Calculated properties

DFT-PBEsol predicts that BaLaPd2P2 (space group P-3m1) has a unit cell volume (6 atoms) of 131.7 Å³.
r2SCAN+D4 gives rhombohedral CdGa₄Bi₄S (space group R3m) a unit cell volume (hexagonal axes) of 910.3 Å³, a number of atoms in the cell of 30 and a volume per atom of 30.34 Å³.
DFT-r2SCAN gives triclinic B₂₂C₇ (space group P1) a unit cell volume (Z = 1) of 204.2 Å³.
GFN1-xTB (tight binding) gives orthorhombic Al₂Ga₂PAs₃ (space group Pmm2) a unit cell volume of 180.0 Å³, a number of atoms in the cell of 8 and a volume per atom of 22.50 Å³.
DFT-PBEsol predicts that tetragonal Fe₇Sn (space group I4/mmm) has a unit cell volume of 192.6 Å³ and a number of atoms in the cell of 16.
DFT-PBEsol predicts that tetragonal V₁₀B₄PbSi (space group I422) has a unit cell volume (32 atoms) of 375.1 Å³ and a volume per atom of 11.72 Å³.
DFT-PBEsol gives orthorhombic CdZn₂S₂Se (space group Imm2) a unit cell volume of 263.9 Å³ and a number of formula units Z of 2.
DFT-HSE06 gives CsCu2As (space group I41/amd) a unit cell volume (16 atoms) of 487.0 Å³.
DFT-PBEsol gives Ga-I a unit cell volume of 152.5 Å³ and a number of atoms in the cell of 8.
DFT-r2SCAN predicts that trigonal HfNbCSn (space group P3̄m1) has a unit cell volume of 132.8 Å³, a number of atoms in the cell of 8 and a volume per atom of 16.60 Å³.
rVV10 predicts that InSe (space group C2/m) has a unit cell volume of 724.9 Å³ and a number of formula units Z of 12.
PET-OMat-S (machine-learned potential) gives trigonal Zn₃PrBi₂ (space group P3̄m1) a unit cell volume of 145.8 Å³, a number of atoms in the cell of 6 and a volume per atom of 24.30 Å³.